Simulation summary

- AlF3 (space group Cmcm): r2SCAN volume of the unit cell (Z = 12) 585.6 Å³
- RhPt5 (space group Cmmm, No. 65): r2SCAN volume of the unit cell 180.4 Å³, number of formula units Z 2
- Hf5VN6 (space group C2/m): r2SCAN volume of the unit cell (Z = 2) 271.4 Å³
- TiTc3 (space group Fm-3m, No. 225): r2SCAN conventional cell volume 232.3 Å³, number of formula units Z 4, volume per atom 14.52 Å³
- WC-type NbN (space group P-6m2, No. 187): PBE conventional cell volume 21.87 Å³, number of atoms in the cell 2
- Ti2Ag3 (space group I4/mmm, No. 139): HSE06 cell volume V (Z = 2) 174.1 Å³
- ZrCl2 (space group P-1, No. 2): r2SCAN+rVV10 unit-cell volume (Z = 6) 425.5 Å³
- AlInGa2O6 (space group R3, No. 146): PBE conventional cell volume (hexagonal axes) 315.3 Å³, number of formula units Z 3
- ordered AlP0.5As0.5 (space group P-4m2, No. 115): PET-OMat-S (machine-learned potential) unit cell volume 88.62 Å³, number of atoms in the cell 4
- C4HClN2S2 (space group P21/c, No. 14): rVV10 unit cell volume 639.6 Å³, number of atoms in the cell 40, volume per atom 15.99 Å³
- LuRhIn (space group Pnma, No. 62): r2SCAN conventional cell volume (Z = 4) 243.1 Å³
- Al4As3P (space group Pm-3m, No. 221): GFN1-xTB (tight binding) cell volume 132.6 Å³, number of formula units Z 1
- SrHg2Ge2 (space group I4/mmm, No. 139): r2SCAN conventional cell volume 247.4 Å³, number of atoms in the cell 10
- CoSiP2 (space group C2, No. 5): r2SCAN unit cell volume (Z = 2) 131.5 Å³
- Co6BSn2 (space group P-62m, No. 189): r2SCAN (remark: doubtful) volume of the unit cell 113.9 Å³, number of atoms in the cell 9
- α-Sn (space group Fd-3m): rVV10 conventional cell volume (8 atoms) 299.3 Å³